[DFT (r2SCAN)] NbTeS₄ (space group No. 14): principal plasma energy ratio ħω_p,mid/ħω_p,max = 0.96, solar absorptance α_s (flat surface) = 51 %, luminous transmittance in daylight (10 nm film) = 81 %, plasmonic figure of merit −ε′/ε″ at 633 nm = 0.00, R(633 nm) = 51 %, reflectivity difference ΔR between polarisations at λ = 633 nm = 42 points
[DFT (r2SCAN)] NdGeSi (space group No. 74): principal plasma energy ratio ħω_p,mid/ħω_p,max = 0.78, solar absorptance α_s (flat surface) = 36 %, luminous transmittance in daylight (10 nm film) = 24 %, plasmonic figure of merit −ε′/ε″ at 800 nm = 0.47, R(800 nm) = 68 %, reflectivity difference ΔR between polarisations at λ = 800 nm = 15 points
[DFT (r2SCAN)] Ni₃Np₂Si₅ (space group No. 72): principal plasma energy ratio ħω_p,mid/ħω_p,max = 0.87, solar absorptance α_s (flat surface) = 47 %, luminous transmittance in daylight (10 nm film) = 25 %, plasmonic figure of merit −ε′/ε″ at 633 nm = 0.00, R(633 nm) = 50 %, reflectivity difference ΔR between polarisations at λ = 633 nm = 3 points
[DFT (r2SCAN)] Ta3In (space group Pm-3n): principal plasma energy ratio ħω_p,mid/ħω_p,max = 1, solar absorptance α_s (flat surface) = 41 %, luminous transmittance in daylight (10 nm film) = 17 %, plasmonic figure of merit −ε′/ε″ at 633 nm = 0.00, R(633 nm) = 58 %, reflectivity difference ΔR between polarisations at λ = 633 nm = 0 points
[DFT (r2SCAN)] Co₄La₈Ba (space group No. 87): principal plasma energy ratio ħω_p,mid/ħω_p,max = 0.67, solar absorptance α_s (flat surface) = 39 %, luminous transmittance in daylight (10 nm film) = 24 %, plasmonic figure of merit −ε′/ε″ at 633 nm = 0.24, R(633 nm) = 59 %, reflectivity difference ΔR between polarisations at λ = 633 nm = 7 points
[DFT (r2SCAN)] RuZr₆O (space group No. 2): principal plasma energy ratio ħω_p,mid/ħω_p,max = 0.81, solar absorptance α_s (flat surface) = 43 %, luminous transmittance in daylight (10 nm film) = 19 %, plasmonic figure of merit −ε′/ε″ at 633 nm = 0.00, R(633 nm) = 55 %, reflectivity difference ΔR between polarisations at λ = 633 nm = 6 points
[DFT (r2SCAN)] L10 PtCr: principal plasma energy ratio ħω_p,mid/ħω_p,max = 0.96, solar absorptance α_s (flat surface) = 40 %, luminous transmittance in daylight (10 nm film) = 13 %, plasmonic figure of merit −ε′/ε″ at 300 nm = 0.58, R(300 nm) = 60 %, reflectivity difference ΔR between polarisations at λ = 300 nm = 3 points